Crystal & Symmetry & Method & Remark & Magnetic moment per formula unit [μB] \\
\hline
Sr$_{16}$Ni$_{15}$CoO$_{48}$ & Cm & r2SCAN+U & the magnetic order is undecided & 1.00 \\
Ta$_{11}$Pd$_{20}$Hg$_8$ & Cm & r2SCAN+rVV10 & - & 0.00 \\
Ta$_3$S$_2$ & P2$_1$ & r2SCAN & - & 0.00 \\
Gd3ScC & Pm-3m & HSE06 & another spin order may be lower & 23.40 \\
CoNi$_4$Pd$_3$ & Cmmm & LDA & another spin order may be lower & 5.33 \\
PdFe & Pm$\bar{3}$m & PBE & not the ground state & 3.43 \\
FeTiRuO6 & P-31c & r2SCAN+U & - & 2.00 \\
B18C5N17 & I-4 & PBEsol & - & 0.00 \\
NbRhBe & P$\bar{6}$2m & r2SCAN & - & 0.00 \\
TiFe$_2$Cd & P4/mmm & PBEsol & doubtful; another spin order may be lower & 2.42 \\
CsBaBi & Pnma & PBE & - & 0.00 \\
CdGe2O5 & P-1 & r2SCAN & - & 0.00 \\
U$_2$BN & P$\bar{3}$m1 & r2SCAN & - & 0.00 \\
Sr$_2$BiO$_2$(AsO$_4$) & Cmc2$_1$ & r2SCAN & - & 0.00 \\
NdY$_2$ZrCr$_6$Mn$_2$Al$_6$C$_6$ & Cm & r2SCAN & 4f moments left out & 2.40 \\
Y$_{15}$Bi$_4$Mg$_5$AsSe$_{15}$ & Pmm2 & r2SCAN+rVV10 & - & 0.00 \\